DFT results

We ran r2SCAN meta-GGA on La3FeSn3 (C2/m) and found that its minimum iron–tin bond distance d_min is 2.68 Å, its NN Sn–Sn separation is 3.05 Å and its minimum lanthanum–tin bond distance d_min is 3.26 Å.

When K2SnSe3 (P-1) is calculated with r2SCAN+rVV10, the minimum tin–selenium bond distance d_min is 2.47 Å and the minimum potassium–selenium bond distance d_min is 3.28 Å.

We ran r2SCAN meta-GGA on Mg₂Au₃ (I4/mmm, #139) and found that its minimum magnesium–gold bond distance d_min is 2.77 Å.

When AgNp₄O₁₂ (P1̄, #2) is calculated with r2SCAN meta-GGA, the minimum neptunium–oxygen bond distance d_min is 1.87 Å and the minimum silver–oxygen bond distance d_min is 2.32 Å.

We ran r2SCAN meta-GGA on cobalt(III) selenide (Co₂Se₃) (P3̄1c, #163) and found that its minimum cobalt–selenium bond distance d_min is 2.37 Å.

We ran r2SCAN meta-GGA on hafnium tin carbide MAX phase (P6₃/mmc, #194) and found that its minimum hafnium–carbon bond distance d_min is 2.28 Å and its minimum hafnium–tin bond distance d_min is 3.06 Å.

When Ag5SeF4 (I4/m) is calculated with r2SCAN meta-GGA, the minimum silver–fluorine bond distance d_min is 2.27 Å and the minimum silver–selenium bond distance d_min is 2.52 Å.

We ran r2SCAN meta-GGA on Rb₃Pa₂O₅F₂ (I4/mmm, #139) and found that its minimum protactinium–oxygen bond distance d_min is 2.20 Å, its minimum protactinium–fluorine bond distance d_min is 2.36 Å, its minimum rubidium–fluorine bond distance d_min is 2.80 Å and its minimum rubidium–oxygen bond distance d_min is 3.03 Å.

When Cs₃Mn₂Br₂Cl₅ (I4/mmm, #139) is calculated with r2SCAN+U+rVV10, the minimum manganese–chlorine bond distance d_min is 2.56 Å, the minimum manganese–bromine bond distance d_min is 2.67 Å and the minimum cesium–chlorine bond distance d_min is 3.53 Å.

When Rb₂BO₃ (P6₃/mmc, #194) is calculated with r2SCAN meta-GGA, the minimum boron–oxygen bond distance d_min is 1.36 Å and the minimum rubidium–oxygen bond distance d_min is 2.83 Å.

We ran r2SCAN meta-GGA on CsLiMnS2 (I-4m2) and found that its minimum lithium–sulfur bond distance d_min is 2.43 Å, its minimum manganese–sulfur bond distance d_min is 2.43 Å and its minimum cesium–sulfur bond distance d_min is 3.68 Å.

We ran r2SCAN+U on Sr₂LaFe₃O₉ (P3̄m1, #164) and found that its minimum iron–oxygen bond distance d_min is 1.90 Å, its minimum lanthanum–oxygen bond distance d_min is 2.69 Å and its minimum strontium–oxygen bond distance d_min is 2.74 Å.

When FeC₄O₄Br₂ (C2, #5) is calculated with r2SCAN+U+rVV10, the minimum carbon–oxygen bond distance d_min is 1.13 Å, the minimum iron–carbon bond distance d_min is 1.81 Å and the minimum iron–bromine bond distance d_min is 2.47 Å.

We ran r2SCAN+U on CaFeAs₂O₇ (P2₁/c, #14) and found that its minimum arsenic–oxygen bond distance d_min is 1.66 Å, its minimum iron–oxygen bond distance d_min is 1.99 Å and its minimum calcium–oxygen bond distance d_min is 2.33 Å.

When Ca2Si3 (Cmcm) is calculated with r2SCAN meta-GGA, the NN Si–Si separation is 2.30 Å and the minimum calcium–silicon bond distance d_min is 3.05 Å.

We ran r2SCAN meta-GGA on ScPt2Zn4 (P42/mnm) and found that its NN Zn–Zn separation is 2.53 Å, its minimum platinum–zinc bond distance d_min is 2.55 Å and its minimum scandium–platinum bond distance d_min is 2.85 Å.

We ran r2SCAN+U on U₃O₇F (Amm2, #38) and found that its minimum uranium–oxygen bond distance d_min is 2.07 Å and its minimum uranium–fluorine bond distance d_min is 2.32 Å.

We ran r2SCAN+rVV10 on Bi2In3S7 (Cmc21) and found that its minimum indium–sulfur bond distance d_min is 2.50 Å and its minimum bismuth–sulfur bond distance d_min is 2.72 Å.

When NaNpMoO6 (P-31c) is calculated with r2SCAN meta-GGA, the minimum molybdenum–oxygen bond distance d_min is 1.95 Å, the minimum neptunium–oxygen bond distance d_min is 2.09 Å and the minimum sodium–oxygen bond distance d_min is 2.46 Å.

When Ca₂CeWO₆ (R3̄, #148) is calculated with r2SCAN+U, the minimum tungsten–oxygen bond distance d_min is 1.98 Å, the minimum calcium–oxygen bond distance d_min is 2.32 Å and the minimum cerium–oxygen bond distance d_min is 2.37 Å.

We ran r2SCAN+U on nickel ultraphosphate (NiP₄O₁₁) (P2₁/c, #14) and found that its minimum phosphorus–oxygen bond distance d_min is 1.46 Å and its minimum nickel–oxygen bond distance d_min is 2.00 Å.

We ran r2SCAN+rVV10 on La₈Si₃Sb₃ (C2, #5) and found that its minimum lanthanum–silicon bond distance d_min is 3.05 Å and its minimum lanthanum–antimony bond distance d_min is 3.19 Å.

We ran r2SCAN meta-GGA on Sr₂Pt₃Sn₄Ge (P4̄m2, #115) and found that its minimum platinum–tin bond distance d_min is 2.63 Å, its minimum tin–germanium bond distance d_min is 2.75 Å and its minimum strontium–platinum bond distance d_min is 3.53 Å.

When palladium(II) disulfate (PdS₂O₇) (P2₁/c, #14) is calculated with r2SCAN meta-GGA, the minimum sulfur–oxygen bond distance d_min is 1.42 Å and the minimum palladium–oxygen bond distance d_min is 2.01 Å.